Calculated properties

formula  space group  case  functional  remark  result
double perovskite Ca2FeSbO6 (10-1) surface  -  outermost layer 2 O, subsurface O  r2SCAN+U  -  Fe magnetic moment (topmost sites, within atomic spheres) 3.68 μB
GdBi2O4Cl (114) surface  P4/mmm, No. 123  outermost layer BiO2, subsurface GdCl  r²SCAN  -  Gd magnetic moment (topmost sites, within atomic spheres) 6.83 μB
MnNbS5  P21/m  (201) surface, ending in half a plane of S over 2 S, half a plane of S and S  r2SCAN+rVV10  -  Mn magnetic moment (topmost sites, within atomic spheres) 3.01 μB
Ag(AsF6)F  Pnma  (010) surface, ending in 2 F over AgAsF3  r²SCAN  -  Ag magnetic moment (topmost sites, within atomic spheres) 0.46 μB
SrCu2(BO3)2 (112) surface  I4/mcm, No. 140  outermost layer O (out of 3 O), subsurface B, 2 O, Cu, 2 O (out of 3 O) and Sr2Cu2B2O2  r²SCAN  -  Cu magnetic moment (topmost sites, within atomic spheres) 0.04 μB
Na5MnO4 (010) surface  Pmn21, No. 31  outermost layer 2 Na, subsurface Na  r2SCAN+U  -  Mn magnetic moment (topmost sites, within atomic spheres) 3.19 μB
TiOCl  Pmmn  (001) surface, ending in Cl over Ti  r2SCAN+U+rVV10  -  Ti magnetic moment (topmost sites, within atomic spheres) 0.68 μB
Ba2RuO2Se2 (001) surface  C2/m, No. 12  outermost layer BaSe, subsurface O  r²SCAN  -  Ru magnetic moment (topmost sites, within atomic spheres) 1.14 μB
TbCo4B4  P42/nmc  (101) surface, ending in half a plane of Tb2B2 over Co  r²SCAN  4f moments left out  Co magnetic moment (topmost sites, within atomic spheres) 0.44 μB
MnInF3 (010) surface  P-1, No. 2  outermost layer 2 F, subsurface Mn  r2SCAN+U+rVV10  -  Mn magnetic moment (topmost sites, within atomic spheres) 4.11 μB
TbFe2Si2 (001) surface  I4/mmm, No. 139  outermost layer half a layer of Tb, subsurface Si  r²SCAN  4f moments left out  Fe magnetic moment (topmost sites, within atomic spheres) 2.56 μB
UMn2  Fd-3m  (100) surface, ending in half a plane of Mn over U  r²SCAN  -  Mn magnetic moment (topmost sites, within atomic spheres) 1.04 μB; U magnetic moment (topmost sites, within atomic spheres) 2.19 μB